Task: estimate the r2SCAN+rVV10 shifted to the HSE06 gap result for PaAsS4 [C2].
Answer: calculated energy difference ΔE (absorption onset minus band gap) 0.20 eV, threshold energy for direct absorption of 10 per micrometer 2.73 eV, optical absorption coefficient for vertical transitions at a wavelength of 589 nm 0.00 per μm and maximum theoretical PV efficiency for a 0.5-micrometer-thick absorber (direct absorption only) 14.3 %

Task: estimate the r2SCAN shifted to the HSE06 gap result for Li8P2Se [Immm].
Answer: calculated energy difference ΔE (absorption onset minus band gap) 0.76 eV, threshold energy for direct absorption of 10 per micrometer 3.81 eV, optical absorption coefficient for vertical transitions at a wavelength of 589 nm 0.00 per μm and maximum theoretical PV efficiency for a 0.5-micrometer-thick absorber (direct absorption only) 4.5 %

Task: estimate the r2SCAN+rVV10 shifted to the HSE06 gap result for trigonal Ge2Sb2Te5.
Answer: calculated energy difference ΔE (absorption onset minus band gap) 0.08 eV, threshold energy for direct absorption of 10 per micrometer 1.07 eV, optical absorption coefficient for vertical transitions at a wavelength of 589 nm 130 per μm and maximum theoretical PV efficiency for a 0.5-micrometer-thick absorber (direct absorption only) 15.5 %

Q: What does r2SCAN+rVV10 shifted to the HSE06 gap give for Ca3TeS2 [Immm]?
A: The calculated energy difference ΔE (absorption onset minus band gap) is 0.48 eV, the threshold energy for direct absorption of 10 per micrometer is 3.82 eV, the optical absorption coefficient for vertical transitions at a wavelength of 589 nm is 0.00 per μm and the maximum theoretical PV efficiency for a 0.5-micrometer-thick absorber (direct absorption only) is 4.2 %.

Q: What does r2SCAN+U+rVV10 shifted to the HSE06 gap give for CsTiCl3 [C2/m]?
A: The calculated energy difference ΔE (absorption onset minus band gap) is 0.39 eV, the threshold energy for direct absorption of 10 per micrometer is 3.13 eV, the optical absorption coefficient for vertical transitions at a wavelength of 589 nm is 0.00 per μm and the maximum theoretical PV efficiency for a 0.5-micrometer-thick absorber (direct absorption only) is 4.6 %.

Task: estimate the r2SCAN+rVV10 shifted to the HSE06 gap result for K2LiAgTe2 [Ibam].
Answer: calculated energy difference ΔE (absorption onset minus band gap) 0.10 eV, threshold energy for direct absorption of 10 per micrometer 3.33 eV, optical absorption coefficient for vertical transitions at a wavelength of 589 nm 0.00 per μm and maximum theoretical PV efficiency for a 0.5-micrometer-thick absorber (direct absorption only) 12.0 %

Task: estimate the r2SCAN+U shifted to the HSE06 gap result for FrWF6 [C2/c].
Answer: calculated energy difference ΔE (absorption onset minus band gap) 3.90 eV, threshold energy for direct absorption of 10 per micrometer 6.35 eV, optical absorption coefficient for vertical transitions at a wavelength of 589 nm 0.00 per μm and maximum theoretical PV efficiency for a 0.5-micrometer-thick absorber (direct absorption only) 0.7 %

Task: estimate the r2SCAN+U shifted to the HSE06 gap result for VO(OH) [Pnma].
Answer: calculated energy difference ΔE (absorption onset minus band gap) 0.01 eV, threshold energy for direct absorption of 10 per micrometer 2.65 eV, optical absorption coefficient for vertical transitions at a wavelength of 589 nm 0.00 per μm and maximum theoretical PV efficiency for a 0.5-micrometer-thick absorber (direct absorption only) 13.5 %

Q: What does r2SCAN shifted to the HSE06 gap give for Cu3ScS3 [R-3]?
A: The calculated energy difference ΔE (absorption onset minus band gap) is 0.33 eV, the threshold energy for direct absorption of 10 per micrometer is 2.57 eV, the optical absorption coefficient for vertical transitions at a wavelength of 589 nm is 0.00 per μm and the maximum theoretical PV efficiency for a 0.5-micrometer-thick absorber (direct absorption only) is 14.0 %.

Task: estimate the r2SCAN+rVV10 shifted to the HSE06 gap result for Na3La2NpTe6 [C2/m].
Answer: calculated energy difference ΔE (absorption onset minus band gap) 0.25 eV, threshold energy for direct absorption of 10 per micrometer 2.55 eV, optical absorption coefficient for vertical transitions at a wavelength of 589 nm 1.7 per μm and maximum theoretical PV efficiency for a 0.5-micrometer-thick absorber (direct absorption only) 19.5 %

Q: What does r2SCAN+rVV10 shifted to the HSE06 gap give for Rb2TcOCl5 [I4mm]?
A: The calculated energy difference ΔE (absorption onset minus band gap) is 0.30 eV, the threshold energy for direct absorption of 10 per micrometer is 3.53 eV, the optical absorption coefficient for vertical transitions at a wavelength of 589 nm is 0.00 per μm and the maximum theoretical PV efficiency for a 0.5-micrometer-thick absorber (direct absorption only) is 5.8 %.

Q: What does r2SCAN+rVV10 shifted to the HSE06 gap give for Li3SmTb2Te6 [C2/m] (remark: 4f levels left out)?
A: The calculated energy difference ΔE (absorption onset minus band gap) is 1.28 eV, the threshold energy for direct absorption of 10 per micrometer is 2.78 eV, the optical absorption coefficient for vertical transitions at a wavelength of 589 nm is 0.00 per μm and the maximum theoretical PV efficiency for a 0.5-micrometer-thick absorber (direct absorption only) is 4.1 %.

Task: estimate the r2SCAN+rVV10 shifted to the HSE06 gap result for CaSnTe2 [P4/mmm].
Answer: calculated energy difference ΔE (absorption onset minus band gap) 0.13 eV, threshold energy for direct absorption of 10 per micrometer 1.12 eV, optical absorption coefficient for vertical transitions at a wavelength of 589 nm 94 per μm and maximum theoretical PV efficiency for a 0.5-micrometer-thick absorber (direct absorption only) 14.0 %

Task: estimate the r2SCAN+rVV10 shifted to the HSE06 gap result for ErMo(CN)8·4H2O [P4/nmm] (remark: 4f levels left out).
Answer: calculated energy difference ΔE (absorption onset minus band gap) 0.06 eV, threshold energy for direct absorption of 10 per micrometer 2.40 eV, optical absorption coefficient for vertical transitions at a wavelength of 589 nm 0.00 per μm and maximum theoretical PV efficiency for a 0.5-micrometer-thick absorber (direct absorption only) 2.9 %

Q: What does r2SCAN+rVV10 shifted to the HSE06 gap give for CsCdP [P4/nmm]?
A: The calculated energy difference ΔE (absorption onset minus band gap) is 0.71 eV, the threshold energy for direct absorption of 10 per micrometer is 2.74 eV, the optical absorption coefficient for vertical transitions at a wavelength of 589 nm is 4.9 per μm and the maximum theoretical PV efficiency for a 0.5-micrometer-thick absorber (direct absorption only) is 16.3 %.

Q: What does r2SCAN+U shifted to the HSE06 gap give for Mn2PaTaO8 [Imm2]?
A: The calculated energy difference ΔE (absorption onset minus band gap) is 0.14 eV, the threshold energy for direct absorption of 10 per micrometer is 2.02 eV, the optical absorption coefficient for vertical transitions at a wavelength of 589 nm is 22 per μm and the maximum theoretical PV efficiency for a 0.5-micrometer-thick absorber (direct absorption only) is 22.3 %.

Task: estimate the r2SCAN+rVV10 shifted to the HSE06 gap result for Rb2CeBr6 [P21/c].
Answer: calculated energy difference ΔE (absorption onset minus band gap) 0.21 eV, threshold energy for direct absorption of 10 per micrometer 2.99 eV, optical absorption coefficient for vertical transitions at a wavelength of 589 nm 0.00 per μm and maximum theoretical PV efficiency for a 0.5-micrometer-thick absorber (direct absorption only) 5.4 %

Task: estimate the r2SCAN+rVV10 shifted to the HSE06 gap result for Ba2In5As5 [Pnma].
Answer: calculated energy difference ΔE (absorption onset minus band gap) 0.45 eV, threshold energy for direct absorption of 10 per micrometer 1.81 eV, optical absorption coefficient for vertical transitions at a wavelength of 589 nm 18 per μm and maximum theoretical PV efficiency for a 0.5-micrometer-thick absorber (direct absorption only) 14.6 %

Q: What does r2SCAN shifted to the HSE06 gap give for Rb2FePu3O12 [C2/m]?
A: The calculated energy difference ΔE (absorption onset minus band gap) is 0.00 eV, the threshold energy for direct absorption of 10 per micrometer is 2.32 eV, the optical absorption coefficient for vertical transitions at a wavelength of 589 nm is 0.00 per μm and the maximum theoretical PV efficiency for a 0.5-micrometer-thick absorber (direct absorption only) is 19.4 %.

Q: What does r2SCAN+rVV10 shifted to the HSE06 gap give for CsBi3Se5 [Pnma]?
A: The calculated energy difference ΔE (absorption onset minus band gap) is 0.16 eV, the threshold energy for direct absorption of 10 per micrometer is 2.23 eV, the optical absorption coefficient for vertical transitions at a wavelength of 589 nm is 6.8 per μm and the maximum theoretical PV efficiency for a 0.5-micrometer-thick absorber (direct absorption only) is 25.9 %.

Q: What does r2SCAN+U shifted to the HSE06 gap give for 2H-CuFeO2 [P63/mmc]?
A: The calculated energy difference ΔE (absorption onset minus band gap) is 0.15 eV, the threshold energy for direct absorption of 10 per micrometer is 2.11 eV, the optical absorption coefficient for vertical transitions at a wavelength of 589 nm is 7.8 per μm and the maximum theoretical PV efficiency for a 0.5-micrometer-thick absorber (direct absorption only) is 21.0 %.

Task: estimate the r2SCAN+rVV10 shifted to the HSE06 gap result for BaCaMgAs2 [Cmc21].
Answer: calculated energy difference ΔE (absorption onset minus band gap) 0.69 eV, threshold energy for direct absorption of 10 per micrometer 2.42 eV, optical absorption coefficient for vertical transitions at a wavelength of 589 nm 1.9 per μm and maximum theoretical PV efficiency for a 0.5-micrometer-thick absorber (direct absorption only) 18.1 %

Task: estimate the r2SCAN shifted to the HSE06 gap result for MgCd3O4 [Cmmm].
Answer: calculated energy difference ΔE (absorption onset minus band gap) 1.52 eV, threshold energy for direct absorption of 10 per micrometer 3.34 eV, optical absorption coefficient for vertical transitions at a wavelength of 589 nm 0.053 per μm and maximum theoretical PV efficiency for a 0.5-micrometer-thick absorber (direct absorption only) 4.0 %

Task: estimate the r2SCAN shifted to the HSE06 gap result for Li3Bi2NpSe6 [C2/m].
Answer: calculated energy difference ΔE (absorption onset minus band gap) 0.35 eV, threshold energy for direct absorption of 10 per micrometer 3.36 eV, optical absorption coefficient for vertical transitions at a wavelength of 589 nm 0.00 per μm and maximum theoretical PV efficiency for a 0.5-micrometer-thick absorber (direct absorption only) 10.7 %